According to r2SCAN+rVV10, Cs2CuAuBr6 (P4/mmm) has a cell volume of 627.6 Å³ and a number of formula units Z of 2.

At the MACE-MPA-0+D3(BJ) (machine-learned potential) level, CuNbO3 (R3c) shows a cell volume (hexagonal axes, 30 atoms) of 341.8 Å³ and a volume per atom of 11.39 Å³.

According to r2SCAN+D3(BJ), triarsenic acid (P-1) has a cell volume of 178.7 Å³ and a number of atoms in the cell of 18.

At the r2SCAN+rVV10 level, C7H9N3S (P2_1/c) shows a cell volume (80 atoms) of 775.2 Å³ and a volume per atom of 9.690 Å³.

According to r2SCAN+U, Li4MnF7 (P-1) has a cell volume (24 atoms) of 231.8 Å³.

At the r2SCAN+rVV10 level, LiAc2O2(PO4) (P2/c) shows a cell volume (20 atoms) of 287.8 Å³ and a volume per atom of 14.39 Å³.

At the r2SCAN+rVV10 level, Pd4Cu3H3 (I4mm) shows a cell volume of 200.4 Å³ and a number of atoms in the cell of 20.

According to rev-vdW-DF2, LaYLuF3Br6 (Cm) has a cell volume of 702.0 Å³ and a number of formula units Z of 2.